Calculated properties

Ca4Na3O15P3Te (space group P63, #173)
functional: r2SCAN
electron eff. mass (ab plane): 30 m₀
electron effective mass along [001]: 0.78 m₀

Rb3ScNp2Te6 (space group C2/m)
functional: r2SCAN+rVV10
μ0M: 0.21 T

CeNpO6Rb2 (space group Fm-3m, #225)
functional: r2SCAN+U
max. atomic-sphere spin moment ms: 1.07 μ_B

ordered LiAgSe0.5Te0.5 (space group P-6m2, #187)
functional: PET-OMAD-S (machine-learned potential)
frequency of the lowest Γ-point optical mode (negative values denote imaginary frequencies): -75.16 1/cm

AlAs3Ga3N (space group Pmm2, #25), lattice fixed to that of Ga3AlNP3
functional: r2SCAN
frequency of the lowest Γ-point optical mode (negative values denote imaginary frequencies): 59.43 1/cm

(0001)-oriented BaSn3 surface (space group P63/mmc, #194)
functional: r2SCAN+rVV10
surface energy per unit area: 0.50 J/m^2

ordered Hg0.5Zn0.5Se (space group I-42d, #122)
functional: HSE06+D3
net magnetization: 0.00 μB/atom

AcO2PU (space group Cmcm, #63)
functional: r2SCAN
max. atomic-sphere spin moment ms: 1.35 μ_B
ΔE (lowest non-altermagnetic order minus lowest altermagnetic order): -0.2 meV per magnetic atom

double perovskite O6RuSr2Y, point defect V_Y^×, yttrium chemical potential at its upper limit
functional: r2SCAN
ΔEf: 11.37 eV

Cu3Ge2Pd4 (space group C2/m, #12)
functional: r2SCAN
ε2 at 3 eV excluding the intraband (Drude) term: 8.9
ε2 at 5 eV excluding the intraband (Drude) term: 6.9

IrSb on amorphous HfO2
functional: r2SCAN with HSE06 band edges
remark: a learned potential made the glass; doubtful
barrier height ΦBp: 3.09 eV

Na2PbVCl6 (space group R3)
functional: r2SCAN+U+rVV10
hole effective density of states (Nv) at room temperature: 5.5e+20 cm^-3
energy separation to the next valence band of the same spin: 0.02 eV
ΔE to VB top of opposite spin: 1.73 eV